Calculated properties

* NiPtBa2Sb2 (P-6m2): DFT (PBEsol) magnetic moment 0.22 μB/formula unit
* KHfO3 (Pm-3m): DFT (r2SCAN) magnetic moment 1.0 μB per formula unit
* SnRhTiLi (F-43m): DFT (r2SCAN) magnetic moment per formula unit 0.00 μB
* Bi2NiHf6 (P-62m): DFT (r2SCAN) net magnetic moment 0.00 μB/formula unit
* AlCu2Li (Fm-3m): DFT (PBE) magnetic moment 0.00 μB per formula unit
* MoNi3B4 (P63/m): DFT (PBE) total magnetic moment per formula unit 0.00 μB
* TaHf2B6 (P6/mmm): DFT (r2SCAN) total spin moment 0.00 μB/formula unit
* LaV3O6 (P21/c): hybrid DFT (HSE06) net magnetic moment 0.00 μB per formula unit